Simulation summary

Crystal	Space group	Case	Theory	Remark	Result	experimental value
MnFe3Cr2(PO4)6	P1	-	r²SCAN+U	-	energy above hull 55 meV/atom; density 3.53 g/cm³	-
CoCu3Al4	P4/mmm	(110) surface, 8.2 Å film	DFT-r2SCAN	-	mean distance to the nearest neighbour 2.503 Å; distance between the film's outermost nuclei 6.332 Å; shortest distance between two atoms 2.431 Å	-
Co6Al5Si	Cmmm	(001) surface, ending in half a plane of Al over 3 Co	DFT-r2SCAN	-	work function 4.10 eV	-
Ru3Zr2Y	P4/mmm	-	DFT-r2SCAN	-	electrons per atom (filled shells, Y 4d) 2.1; band centre from the Fermi level (filled shells, Y 4d) -2.08 eV; electrons per atom (filled shells, Zr 4d) 2.9; band centre from the Fermi level (filled shells, Zr 4d) -2.56 eV; electrons per atom (filled shells, Ru 4d) 7.4; band centre from the Fermi level (filled shells, Ru 4d) -2.16 eV	-
AgRh2Sc4	R-3m	-	DFT-r2SCAN	-	field gradient Vzz (Rh) 0.90 ×10²¹ V/m²; field gradient's asymmetry (Rh) 0.00; field gradient Vzz (Ag) -0.46 ×10²¹ V/m²; field gradient's asymmetry (Ag) 0.00	-
Cmcm HfTe5(010) on Fm-3m Mg2Si(111)	-	-	r²SCAN+rVV10	-	shortest distance across 2.93 Å; interface dipole 0.95 eV	-
γ-magnesium orthogermanate	-	-	DD-r²SCANH	-	calculated band gap 6.83 eV	Mg2GeO4 (spinel, Fd-3m): optical gap = 5.1 eV (film, spectroscopic ellipsometry)
copper tungstate (CuWO4)	P-1	-	DFT-r2SCAN	-	hole mass (at 20° from the normal to the ac plane) 2.4 m_e; hole mass (at 34° from the normal to the ab plane) 6.5 m_e; hole mass (at 36° from the normal to the bc plane) 24 m_e	-
potassium selenate tellurate (K2(H6TeO6)(SeO4))	C2/c	-	DFT-r2SCAN	-	nearest neighbours (H–O) 0.99 Å; nearest neighbours (Se–O) 1.64 Å; nearest neighbours (Te–O) 1.92 Å; nearest neighbours (K–O) 2.78 Å	-
Li5Mn5O12	C2/m	-	r²SCAN+U	-	Neel temperature 48 K; mean field temperature 157 K; Curie Weiss temperature 11 K; magnon bandwidth 37 meV	-
ordered CdSb0.5As0.5	P2_1/c	temperature: 600, bands: hse06, carriers: holes, doping: 19	r²SCAN's bands fitted to HSE06's (with spin-orbit coupling)	-	band gap of the bands used, in HSE06 with spin-orbit coupling 0.37 eV	-
ZrSrN2	R-3m	-	DFT-r2SCAN	-	volume 14.6 Å³ per atom	-
Nb2Ba2O7	C2/m	16 GPa	DFT-HSE06	-	lowest optical phonon at the zone centre (negative if imaginary) 39.87 cm⁻¹	-
Ag2Ca3Si4O14	C2/c	-	DFT-HSE06	-	calculated band gap 2.49 eV	-
Pt2SrO6	P-31m	-	DFT-r2SCAN	-	log moment slope with log volume 0.27; hydrostatic bulk modulus 91.2 GPa	-
HfCu6Al6	Immm	-	DFT-r2SCAN	-	volume 13.7 Å³ per atom	-
SrLa4	I4/mmm	Ta substituting for Sr, 1 in 5	DFT-PBEsol	-	substitution energy 2.30 eV	-
Ir2La5Ge	I4/mcm	-	DFT-r2SCAN	-	interband ε2 (0.5 eV) 87; interband ε2 (0.75 eV) 57; interband ε2 (1 eV) 37; interband ε2 (1.25 eV) 26; interband ε2 (1.5 eV) 22; interband ε2 (2 eV) 19	-
GaCoTb	Pnma	-	DFT-r2SCAN	-	states at the Fermi level per eV per atom of its element (Tb 5d) 0.36; states at the Fermi level per eV per atom of its element (Co 3d) 0.67; states at the Fermi level per eV per atom of its element (Ga 4s) 0.016; states at the Fermi level per eV per atom of its element (Ga 4p) 0.28	-
Pm-3m PrCd(110) on Fd-3m Bi2Sn2O7(110)	-	-	r²SCAN+rVV10 with HSE06 band edges	this method failed a lab check: a barrier's change between two metals on one substrate; 4f levels left out	hole barrier 2.99 eV	-
Pd2CoCr	P4/mmm	-	DFT-r2SCAN	-	lowest optical phonon at the zone centre (negative if imaginary) 140.4 cm⁻¹	-
WFe3V4	Im-3m	-	SCAN	doubtful: it includes the strain energy of another functional's geometry	energy of mixing from VW and VFe in the Pm-3m structure 25.18 meV/atom	-
BiBr11	P-1	-	r²SCAN+rVV10	-	calculated band gap 1.51 eV	-
Bi12Pd4Ca	Im-3	-	r²SCAN+rVV10	-	formation energy -0.24 eV per atom	-
C13H12O6	P2_1	-	r²SCAN+rVV10	-	electrons per atom (filled shells, C 2p) 2.6; band centre from the valence band top (filled shells, C 2p) -4.99 eV; electrons per atom (filled shells, H 1s) 0.7; band centre from the valence band top (filled shells, H 1s) -5.44 eV; electrons per atom (filled shells, O 2p) 4.5; band centre from the valence band top (filled shells, O 2p) -4.14 eV	-
MnSr2Si2O7 melilite	-	-	r²SCAN+U and HSE06	-	elastic constant (C11) 145 GPa; elastic constant (C12) 82.7 GPa; elastic constant (C13) 57.9 GPa; elastic constant (C33) 138 GPa; elastic constant (C44) 35.5 GPa; elastic constant (C66) 47.9 GPa	-
WZ aluminum arsenide	-	-	HSE06+D3	-	magnetic moment 0.00 μB per atom	-
lanthanum ditelluride (LaTe2)	C2/m	-	DFT-HSE06	-	calculated band gap 1.75 eV	-
CaCr3O13P3	P2_1/m	-	r²SCAN+U	-	electron effective mass 3.40 electron masses	-
BaSrMgS3	Pnma	at 300 K	r²SCAN+rVV10	-	lattice thermal conductivity within one 100 nm grain (a) 1.4 W/(m K); lattice thermal conductivity within one 100 nm grain (b) 2.4 W/(m K); lattice thermal conductivity within one 100 nm grain (c) 1.1 W/(m K)	-
NiCdGe2O6	C2/c	-	DFT-r2SCAN	-	calculated least direct gap 1.79 eV	-
Ir4Si5	P2_1/m	-	r²SCAN + SOC	The undoped crystal's own electrons and holes change the coefficient by 10 μV/K or more up to 10²¹ per cm³ at 300 K, up to 10²¹ at 600 K and up to 10²¹ at 900 K, and the second set's often at heavier doping and lower temperature too. Those values, of which some even have their sign reversed, hang on the overlap, and on giving electrons and holes the same relaxation time. HSE06 gives these bands no gap	undoped conductivity over relaxation time (300 K) 240 ×10¹⁸ per Ω m s; undoped conductivity over relaxation time (600 K) 240 ×10¹⁸ per Ω m s; undoped conductivity over relaxation time (900 K) 240 ×10¹⁸ per Ω m s	-